Calculated properties

At the r²SCAN level, Ce₂RhIn₈ (P4/mmm, #123) shows a states at the Fermi level of 0.51 per eV per atom. At the r²SCAN level, SrAg₂Ta₂O₇ (Immm, #71) shows a mean electron mass of 0.58 m_e. At the SevenNet-0 (machine-learned potential) level, Y3Zn2Ga (P-3m1) (+2.4% biaxial strain in the (0001) plane, other dimensions held) shows an energy relative to the unstrained cell of 10.85 meV/atom and a mean in-plane stress, positive in tension of 2.974 GPa. According to rSCAN, manganese incorporated on the germanium sublattice (Mn_Ge) in orthorhombic MgGeN₂ (Pna2₁, #33) (1 of 8 replaced) has a net spin moment of the cell of 3 μB and a largest spin moment on one atom of 2.737 μB. At the r²SCAN level, Li₂Y₂PaS₆ (C2/m, #12) shows an other spins edge below the valence band top of 2.13 eV and an other spins edge above the conduction band bottom of 0.11 eV. At the r2SCAN+rVV10 level, Ba₃SeF₃ (R3̄, #148) shows an isochoric specific heat at 298 K of 0.305 J/(g K). According to r²SCAN, Au₄GaGe (P2/m, #10) has an interband ε2 (0.5 eV) of 115, an interband ε2 (0.75 eV) of 75, an interband ε2 (1 eV) of 49, an interband ε2 (1.25 eV) of 37, an interband ε2 (1.5 eV) of 26 and an interband ε2 (2 eV) of 20. According to Boltzmann equation in PET-MAD, on a structure that the potential relaxed and DFT didn't, HfW₂N₄ (Pbcn, #60) (temperature: 300) has a share of the lattice thermal conductivity that is tunnelling between modes at 300 K by the Boltzmann equation in a learned potential of 1.34 %, a share of the heat-carrying phonons' scattering that is by four-phonon collisions at 300 K by the Boltzmann equation in a learned potential of 4.3 %, a free path beyond which half of the heat is carried at 300 K by the Boltzmann equation in a learned potential of 43.7 nm, a lattice thermal conductivity along a at 300 K by the Boltzmann equation in a learned potential of 6.92 W/(m K), a lattice thermal conductivity along b at 300 K by the Boltzmann equation in a learned potential of 19.74 W/(m K) and a lattice thermal conductivity along c at 300 K by the Boltzmann equation in a learned potential of 25.57 W/(m K).